Calculated properties

Crystal	Symmetry	Functional	Result
delafossite copper indium oxide	-	MACE-MPA-0+D3(BJ) (machine-learned potential)	unit cell volume (hexagonal axes, 12 atoms) 168.5 Å³
SiC (silicon carbide)	P6₃/mmc	DFT (PBEsol)	unit cell volume 33.35 Å³; number of atoms in the cell 4
InBiO₄	P2/c	r2SCAN+rVV10	unit cell volume (Z = 2) 155.0 Å³
RuCuO₂	P2₁/m	r2SCAN+U	unit cell volume 90.96 Å³; number of atoms in the cell 8; volume per atom 11.37 Å³
CsCl-type MgPd	Pm-3m	DFT (PBE)	unit cell volume (Z = 1) 32.27 Å³
PdSb (palladium antimonide)	Cmcm	PET-OMat-S (machine-learned potential)	unit cell volume (8 atoms) 168.5 Å³
SnMnSr₂O₆	I4/m	DFT (PBEsol)	unit cell volume 239.4 Å³; number of atoms in the cell 20; volume per atom 11.97 Å³
Ru₃V	P6₃/mmc	DFT (r2SCAN)	unit cell volume (Z = 2) 107.4 Å³; volume per atom 13.42 Å³
NbNiO₄	P2/c	DFT (r2SCAN)	unit cell volume 123.3 Å³; number of formula units Z 2
Lu2BeO4	Cmc21	DFT (r2SCAN)	unit cell volume (28 atoms) 326.2 Å³
BeCdPb₂Se₄	P3m1	r2SCAN+rVV10	unit cell volume 232.9 Å³; number of formula units Z 1; volume per atom 29.11 Å³
SrSb₂P	C2/m	r2SCAN+rVV10	unit cell volume (16 atoms) 465.6 Å³
Sc₃AsS₂Se₄	Cm	r2SCAN+D3(BJ)	unit cell volume (Z = 2) 453.4 Å³
Ga₅InP₆	P3m1	DFT (PBEsol)	unit cell volume (Z = 1) 251.3 Å³; volume per atom 20.94 Å³
AlTlZnSeTe₃	P1	r2SCAN+SOC	unit cell volume (7 atoms) 219.1 Å³
BiInTlH	P3m1	DFT-LDA	unit cell volume (Z = 1) 95.35 Å³
D019 InTi₃	-	DFT (r2SCAN)	unit cell volume 143.8 Å³; number of formula units Z 2
VCuOTe	P4/nmm	DFT (PBEsol)	unit cell volume 121.3 Å³; number of atoms in the cell 8
chalcopyrite magnesium silicon arsenide	-	r2SCAN+rVV10	unit cell volume 371.2 Å³; number of atoms in the cell 16
Ag4Au2TaNbS8	P-4m2	r2SCAN+SOC	unit cell volume 433.9 Å³; number of formula units Z 1
FeCu₁₆Gd₇O₃₂	P2	r2SCAN+U	unit cell volume 613.2 Å³; number of atoms in the cell 56; volume per atom 10.95 Å³
Cr₃Cu₂SbS₈	R-3m	SevenNet-0 (machine-learned potential)	unit cell volume (hexagonal axes, 42 atoms) 762.8 Å³; volume per atom 18.16 Å³
Fe₄ThSi	P3m1	DFT (r2SCAN)	unit cell volume (Z = 1) 92.28 Å³
Mo₅Ta₄W₃	Imm2	DFT (PBEsol)	unit cell volume 385.7 Å³; number of formula units Z 2; volume per atom 16.07 Å³
SrB₆ (strontium hexaboride)	Pm-3m	PET-OMat-S (machine-learned potential)	unit cell volume (Z = 1) 73.84 Å³
CsGeCl3	P21/m	DFT (r2SCAN)	unit cell volume 344.3 Å³; number of atoms in the cell 10
K₂Mn₃V₂O₁₁C	P6₃/m	r2SCAN+U	unit cell volume 523.3 Å³; number of formula units Z 2
Nb5Ta	C2/m	PET-OMAD-S (machine-learned potential)	unit cell volume (12 atoms) 210.7 Å³
Sn₃AlV₁₂	Pmmm	PET-OMat-S (machine-learned potential)	unit cell volume 239.4 Å³; number of formula units Z 1
Pb4MgSe2Te3	I4mm	GFN1-xTB (tight binding)	unit cell volume 542.5 Å³; number of atoms in the cell 20
CuPd₄	I4/m	DFT (r2SCAN)	unit cell volume (Z = 2) 143.7 Å³; volume per atom 14.37 Å³
W₂TaAl₂LiN₆	C222₁	DFT (r2SCAN)	unit cell volume 439.2 Å³; number of atoms in the cell 48